Ga3PAs2 in I-4m2 was studied in DFT-PBEsol, where its lowest zone-centre optic mode frequency (negative when imaginary) equals 71.94 1/cm.

TiCuAg in I4mm was studied in DFT-PBEsol, where its lowest zone-centre optic mode frequency (negative when imaginary) equals 171.7 1/cm.

Within DFT (LDA), ScIrPdIn in I-4m2 is found to have a lowest zone-centre optic mode frequency (negative when imaginary) of 117.3 1/cm.

Cd3ZnS3Te in Pm was studied in DFT-PBEsol, where its lowest zone-centre optic mode frequency (negative when imaginary) equals 40.81 1/cm.

LiSr2CuSb2 in P-6m2 was studied in DFT-PBEsol, where its lowest zone-centre optic mode frequency (negative when imaginary) equals 72.89 1/cm.

Within DFT-PBEsol, Ca4Au2AsP in P2/m is found to have a lowest zone-centre optic mode frequency (negative when imaginary) of -48.03 1/cm.

Mg3TiRh4 in R-3m was studied in DFT-PBEsol, where its lowest zone-centre optic mode frequency (negative when imaginary) equals 116.7 1/cm, its phonon-limited basal-plane resistivity at room temperature equals 6.599 μΩ cm, its c-axis resistivity due to electron-phonon scattering at room temperature equals 7.646 μΩ cm, its electron-phonon interaction constant lambda equals 0.157 and its average distance an electron travels between collisions at room temperature equals 17.12 nm.

PdSe2 in P21/c (at 3 GPa) was studied in DFT-PBEsol, where its lowest zone-centre optic mode frequency (negative when imaginary) equals 53.15 1/cm.

Within DFT-r2SCAN, NaCd2ScSe3S in Cm is found to have a lowest zone-centre optic mode frequency (negative when imaginary) of 47.43 1/cm, an ε∞ (isotropic average) of 5.082 and an orientationally averaged refractive index in the long-wavelength limit of 2.254.

AgTi4 in I4/mmm was studied in HISS, where its lowest zone-centre optic mode frequency (negative when imaginary) equals 106.7 1/cm.

InGa4P2As3 in R3m was studied in MACE-MPA-0 (machine-learned potential), where its lowest zone-centre optic mode frequency (negative when imaginary) equals 39.69 1/cm.

Within DFT-r2SCAN, Sr3Ti2ZrO9 in P-3m1 ((0001) in-plane biaxial strain of -1.2%) is found to have a lowest zone-centre optic mode frequency (negative when imaginary) of 32.97 1/cm, an ε∞ (isotropic average) of 5.046, an orientationally averaged refractive index in the long-wavelength limit of 2.246 and an optical anisotropy Δn (ne − no) of 0.014.